DFT results

Calculations on Hf3AuGa3 in C2/m, monoclinic with DFT-PBEsol yield a unit-cell volume of 509.2 Å³ and a number of atoms in the cell of 28. With r2SCAN+U, we obtain for Sr2CoNpO6 in P2_1/c, monoclinic a cell volume (20 atoms) of 272.2 Å³. With DFT-PBEsol, we obtain for Zr2NiRu in Pmc21 a unit cell volume (Z = 2) of 134.7 Å³. With SevenNet-l3i5 (machine-learned potential), we obtain for PdNi2Au2In in P3m1, trigonal a unit cell volume (Z = 1) of 95.15 Å³.